DFT results

Within r²SCAN, Ba6Tl5 [Immm] is found to have a DOS(EF) of 0.43 per eV per atom.